Calculated properties

Calculations on CaAg3Al5 [Cmcm] with r²SCAN yield a volume of the conventional unit cell of 704.5 Å³ and a number of atoms in the cell of 36.